Computed values

Within r²SCAN, tetragonal Mg$_{3}$B$_{7}$O$_{13}$S in I$\bar{4}$c2 is found to have a net spin moment of 0.04 Bohr magnetons per atom.
tetragonal YZrSn in P4/nmm was studied in GGA-PBEsol, where its net spin moment equals 0.00 Bohr magnetons per atom.